DFT results

InAlSb2 [P3m1], -1.5% biaxial strain in the (0001) plane by PBEsol -> lowest optical phonon at the zone centre (negative if imaginary) 34.29 cm⁻¹, mean lattice thermal conductivity at 300 K 10.55 W/(m K), lattice thermal conductivity across the c axis at 300 K 11.17 W/(m K), lattice thermal conductivity along the c axis at 300 K 9.325 W/(m K), mean lattice thermal conductivity at 300 K with a single isotope of each element 10.62 W/(m K)
ordered Ge$_{0.875}$Si$_{0.125}$ [No. 160] by r2SCAN -> lowest optical phonon at the zone centre (negative if imaginary) 55.75 cm⁻¹
Cd$_{2}$Sn$_{2}$SSe$_{2}$Te [No. 25], lattice fixed to that of Sn$_{2}$Pb$_{2}$SSe$_{2}$Te by PBEsol -> lowest optical phonon at the zone centre (negative if imaginary) -69.48 cm⁻¹
CoSi [Immm], +3.38% shear strain between [010] and [001] by PBEsol -> lowest optical phonon at the zone centre (negative if imaginary) 173.2 cm⁻¹
Cd$_{4}$ZnSTe$_{4}$ [No. 160], biaxially strained by -1.5% in the (11$\bar{2}$0) plane, cell otherwise fixed by HSE06 -> lowest optical phonon at the zone centre (negative if imaginary) 21.94 cm⁻¹
ZnHfO$_{3}$ [No. 161], lattice fixed to that of ZnGeO$_{3}$ by r2SCAN -> lowest optical phonon at the zone centre (negative if imaginary) 135.7 cm⁻¹, mean electronic relative permittivity 4.425, long-wavelength refractive index (mean over directions) 2.103, birefringence (extraordinary less ordinary index) -0.084
ordered CrS$_{1.5}$Se$_{0.5}$ [No. 156], at 4 GPa by r²SCAN+D3(BJ) -> lowest optical phonon at the zone centre (negative if imaginary) 40.37 cm⁻¹
K$_{2}$SrIn [No. 123] by PBEsol -> lowest optical phonon at the zone centre (negative if imaginary) 31.89 cm⁻¹
B4N2PAs [P3m1] by GFN1-xTB (tight binding) -> lowest optical phonon at the zone centre (negative if imaginary) 128.3 cm⁻¹
CaAl$_{2}$C$_{2}$ [No. 164] by optPBE-vdW -> lowest optical phonon at the zone centre (negative if imaginary) 194.6 cm⁻¹
CuGe$_{2}$Bi$_{3}$ [No. 44] by r2SCAN (remark: metallic, and in good metals electrons carry most of the heat; the lattice part leaves out scattering by electrons, so may be too high) -> lowest optical phonon at the zone centre (negative if imaginary) 37.19 cm⁻¹, mean lattice thermal conductivity at 300 K 7.669 W/(m K), mean lattice thermal conductivity at 300 K with a single isotope of each element 7.735 W/(m K)
Ti$_{3}$Ir$_{2}$PtAl$_{3}$ [No. 189] by SevenNet-l3i5 (machine-learned potential) -> lowest optical phonon at the zone centre (negative if imaginary) 68.23 cm⁻¹
TiW$_{2}$Mo$_{2}$C$_{5}$ [No. 156] by PBEsol -> lowest optical phonon at the zone centre (negative if imaginary) 84.58 cm⁻¹
LiZnSn [No. 216] by PET-OMAD-S (machine-learned potential) -> lowest optical phonon at the zone centre (negative if imaginary) 99.38 cm⁻¹
orthorhombic indium vanadate by r2SCAN -> lowest optical phonon at the zone centre (negative if imaginary) 107.7 cm⁻¹, mean electronic relative permittivity 3.864, long-wavelength refractive index (mean over directions) 1.966
YLiS$_{2}$ [No. 10] by r2SCAN -> lowest optical phonon at the zone centre (negative if imaginary) 97.18 cm⁻¹, mean electronic relative permittivity 4.731, long-wavelength refractive index (mean over directions) 2.175
Ga$_{2}$Al$_{3}$PAs$_{4}$ [No. 160] by r2SCAN -> lowest optical phonon at the zone centre (negative if imaginary) 52.65 cm⁻¹
FeNi2MgN [P4/mmm] by PBEsol -> lowest optical phonon at the zone centre (negative if imaginary) 149.6 cm⁻¹
SrCdWMoO$_{8}$ [No. 82] by PET-OMat-S (machine-learned potential) -> lowest optical phonon at the zone centre (negative if imaginary) 73.61 cm⁻¹
RbCd$_{4}$P$_{2}$Sb [No. 166] by MACE-MPA-0 (machine-learned potential) -> lowest optical phonon at the zone centre (negative if imaginary) 34.69 cm⁻¹
Al3InSi2O10 [Pnn2], on the lattice of Al3GaSi2O10 by PBEsol -> lowest optical phonon at the zone centre (negative if imaginary) 71.56 cm⁻¹, mean electronic relative permittivity 2.970, long-wavelength refractive index (mean over directions) 1.724
ZrPtSi2 [R-3m] by LDA -> lowest optical phonon at the zone centre (negative if imaginary) 135.0 cm⁻¹
RhAg$_{4}$ [No. 87], uniaxial [001] strain of +2.4%, laterally clamped by r2SCAN -> lowest optical phonon at the zone centre (negative if imaginary) 100.2 cm⁻¹
Ru$_{8}$Ag [No. 139] by PET-OMat-S (machine-learned potential) -> lowest optical phonon at the zone centre (negative if imaginary) -201.0 cm⁻¹